Simulation summary

crystal & space group & theory & result \\
\hline
LaRh & P6$_3$/mmc, #194 & r²SCAN & volume-specific absorption cross-section σ$_{abs}$/V of a small sphere in H₂O (400–700 nm) 10 μm²/μm³; volume-specific absorption cross-section σ$_{abs}$/V of a small sphere in H₂O (700–1350 nm) 5.2 μm²/μm³ \\
Y$_5$P$_4$Te & Immm, #71 & r²SCAN & Y 4d partial density of states at the Fermi level per eV per Y atom 0.30; P 3p partial density of states at the Fermi level per eV per P atom 0.052; Te 5s partial density of states at the Fermi level per eV per Te atom 0.002; Te 5p partial density of states at the Fermi level per eV per Te atom 0.044 \\